Computed values

a-Al–B–Si–O (19.9 at.% Al, 9.6 at.% B, 8.8 at.% Si and 61.8 at.% O) by r²SCAN+rVV10 (remark: a learned potential made the glass) → harmonic specific heat at 500 K 1.05 J/(g K), harmonic specific heat at 600 K 1.11 J/(g K)
LaNiRuAs2 (lanthanum nickel ruthenium arsenide) (P4/nmm, tetragonal) by DFT (r2SCAN) → ħω_p (intraband, unscreened) 3.58 eV, lowest principal unscreened plasma frequency 2.75 eV, lowest plasmon energy 16.74 eV, solar absorptance at zero transmittance 49 %, luminous transmittance of a 10 nm thick film 26 %, width of the hyperbolic frequency range 0.00 eV
BaSnSiSe4 (P21/m, monoclinic) by r²SCAN+rVV10 → zz component of the Si electric-field-gradient tensor in its principal axis system 0.75 ×10²¹ V/m², η of the EFG at Si 0.67
Cs2VBr5 (cesium vanadium bromide) (I4mm, tetragonal) by hybrid DFT (HSE06) → maximum absolute local magnetic moment on V (atomic-sphere integration) 1.77 μ_B
RbNb2PSe10 (Pc, monoclinic) by HSEsol → computed band gap 1.76 eV
Na4Cd3V3O12Cl (P-43n, cubic) by hybrid DFT (HSE06) → computed smallest valence-to-conduction band separation at the same k-point 5.00 eV
MnGaGe (manganese gallium germanide) (P4/nmm, tetragonal), (100) in-plane biaxial strain of -2.4% by DFT (r2SCAN) → lowest optical-branch frequency at the BZ center (negative for an imaginary mode) 90.27 cm-1
FeGaO3 (iron gallium oxide) (P1, triclinic) by r²SCAN+U → computed band gap 2.54 eV [expt.: FeGaO3 (Pna21): band gap = 2.7 eV (approximate value, photocatalyst sample)]
Sr2TeF2 (I4/mmm, tetragonal) by G0W0 with the Bethe-Salpeter equation (from r²SCAN) → lowest direct exciton energy (G0W0+BSE) 4.15 eV, computed electron–hole binding energy counted in the optical gap E_opt 0.40 eV
bixbyite In2O3 (Ia-3, cubic), substitutional Sn impurity at the In site complexed with an In-site vacancy by DFT (r2SCAN) (remark: the host may rearrange around Sn_In–v_In(+2); the host may rearrange around Sn_In–v_In(+1)) → (2+/+) defect level above the top of the valence band -0.06 eV
Ca2ZnIn5 (I4/mmm) by DFT (r2SCAN) (remark: metallic, and in good metals electrons carry most of the heat) → B/G ratio 1.50, longitudinal sound velocity vL 3.70 km/s, shear wave velocity 2.20 km/s, average sound speed v_avg 2.43 km/s, Debye temperature (ΘD) 249 K, amorphous limit of the lattice thermal conductivity 0.53 W/m-K
Bi2O2(SO3) (P1, triclinic), n-type conduction by HSE06+SOC → highest power factor normalised by the relaxation time at 300 K 3.9 ×10¹⁰ W/(m K² s), highest power factor normalised by the relaxation time at 600 K 11 ×10¹⁰ W/(m K² s), highest power factor normalised by the relaxation time at 900 K 20 ×10¹⁰ W/(m K² s)